DFT results

Within PBE+U, Na3B2V3O12 (P31m, no. 157) is found to have a unit cell volume (Z = 1) of 287.4 Å³.
Within r²SCAN, filled skutterudite NpFe4P12 is found to have a unit cell volume of 464.4 Å³, a number of formula units Z of 2 and a volume per atom of 13.66 Å³.
Within HSE06, AuCu4Mg3Zn (Fmm2) is found to have a cell volume of 547.7 Å³, a number of atoms in the cell of 36 and a volume per atom of 15.21 Å³.
Within MACE-MPA-0 (machine-learned potential), B3AlNAsP2 (Pm, no. 6) is found to have a conventional cell volume (8 atoms) of 98.53 Å³.
Within PBEsol, Sc3As2S (C2/m, no. 12) is found to have a unit cell volume (Z = 2) of 226.9 Å³.
Within LDA, LiGe2P3 (Imm2, no. 44) is found to have a unit cell volume of 239.4 Å³ and a number of formula units Z of 2.
CsRbHgF6 (P3m1) was studied in PBEsol, where its unit cell volume equals 164.5 Å³, its number of atoms in the cell equals 9 and its volume per atom equals 18.28 Å³.
Within PET-OMAD-S (machine-learned potential), KCdSbBrCl5 (P1) is found to have a volume of the unit cell of 280.5 Å³ and a number of formula units Z of 1.
Within r2SCAN+rVV10, scheelite-type AgReO4 is found to have a conventional cell volume (24 atoms) of 323.0 Å³.
ScIn2AlGaN5 (Cm, no. 8) was studied in r²SCAN, where its conventional cell volume (20 atoms) equals 266.3 Å³ and its volume per atom equals 13.31 Å³.
Re3C (P-6m2, no. 187) was studied in PBEsol, where its cell volume V equals 48.86 Å³ and its number of formula units Z equals 1.
Within r²SCAN, Nd3Rh2Ge2 (Pbcm, no. 57) is found to have a volume of the conventional unit cell of 618.2 Å³ and a number of formula units Z of 4.